First-principles data

crystal	space group	theory	unit cell volume (Z = 2) [Å³]	volume per atom [Å³]
FeN2	Pnnm	r²SCAN	48.24	8.040